According to r2SCAN+rVV10, C4H3NO3 [P21/c] has a G-modulus of 7.2 GPa, a modulus of elasticity of 19.4 GPa, a Poisson's ratio of 0.34, a theoretical density of 1.80 g/cm3, a bulk modulus B of 19.5 GPa and a universal elastic anisotropy (AU) of 4.0.
At the r2SCAN+rVV10 level, C2H3K2O5P [P21/c] shows a G-modulus of 14.1 GPa, a modulus of elasticity of 36.1 GPa, a Poisson's ratio of 0.28, a theoretical density of 2.30 g/cm3, a bulk modulus B of 26.3 GPa and a universal elastic anisotropy (AU) of 0.77.
According to r2SCAN+rVV10, La3BiO6 [R-3] has a G-modulus of 40 GPa and a modulus of elasticity of 108 GPa.
According to r2SCAN+D4, Pt5SbTe2 [I4/mmm] has a G-modulus of 19 GPa and a modulus of elasticity of 52 GPa.
At the r2SCAN level, BiMgF6 [R-3] shows a G-modulus of 23.6 GPa, a modulus of elasticity of 52.2 GPa, a Poisson's ratio of 0.11, a theoretical density of 5.06 g/cm3, a bulk modulus B of 18.4 GPa and a universal elastic anisotropy (AU) of 3.9.
According to r2SCAN, PrOs4B4 [P42/n] has a G-modulus of 118 GPa, a modulus of elasticity of 308 GPa, a Poisson's ratio of 0.31, a theoretical density of 13.6 g/cm3, a bulk modulus B of 269 GPa and a universal elastic anisotropy (AU) of 0.31.
According to r2SCAN, NiPd2As2 [Ibam] has a G-modulus of 53.3 GPa, a modulus of elasticity of 142 GPa, a Poisson's ratio of 0.33, a theoretical density of 9.12 g/cm3, a bulk modulus B of 138 GPa and a universal elastic anisotropy (AU) of 0.30.
According to r2SCAN, TaNb4W4 [I4/mmm] has a G-modulus of 71.0 GPa, a modulus of elasticity of 193 GPa, a Poisson's ratio of 0.36, a theoretical density of 14 g/cm3, a bulk modulus B of 233 GPa and a universal elastic anisotropy (AU) of 0.42.
At the r2SCAN level, Ti3PdPt2In2Al [Amm2] shows a G-modulus of 66.2 GPa, a modulus of elasticity of 173 GPa, a Poisson's ratio of 0.31, a theoretical density of 9.82 g/cm3, a bulk modulus B of 148 GPa and a universal elastic anisotropy (AU) of 0.24.
At the r2SCAN level, MgZn2N2 [P-3m1] shows a G-modulus of 65.8 GPa, a modulus of elasticity of 171 GPa, a Poisson's ratio of 0.30, a theoretical density of 5.60 g/cm3, a bulk modulus B of 142 GPa and a universal elastic anisotropy (AU) of 2.1.
At the r2SCAN level, VPd [P4/mmm] shows a G-modulus of 73 GPa and a modulus of elasticity of 187 GPa.
According to r2SCAN, MgNb4Pt5 [P4/mmm] has a G-modulus of 115 GPa, a modulus of elasticity of 292 GPa, a Poisson's ratio of 0.28, a theoretical density of 14.2 g/cm3, a bulk modulus B of 217 GPa and a universal elastic anisotropy (AU) of 0.70.
According to r2SCAN+rVV10, HgSbTeF7 [P-1] has a G-modulus of 8 GPa and a modulus of elasticity of 20 GPa.
At the r2SCAN level, SrPtAl4 [Cmcm] shows a G-modulus of 53.3 GPa, a modulus of elasticity of 129 GPa, a Poisson's ratio of 0.21, a theoretical density of 5.45 g/cm3, a bulk modulus B of 74.2 GPa and a universal elastic anisotropy (AU) of 0.28.
At the r2SCAN level, ScMg4Zn7 [P3m1] shows a G-modulus of 34.6 GPa, a modulus of elasticity of 89.2 GPa, a Poisson's ratio of 0.29, a theoretical density of 4.91 g/cm3, a bulk modulus B of 70.2 GPa and a universal elastic anisotropy (AU) of 0.20.
At the r2SCAN level, Sr2NdCu2GaO7 [Ima2] shows a G-modulus of 62.3 GPa, a modulus of elasticity of 160 GPa, a Poisson's ratio of 0.29, a theoretical density of 6.04 g/cm3, a bulk modulus B of 125 GPa and a universal elastic anisotropy (AU) of 0.12.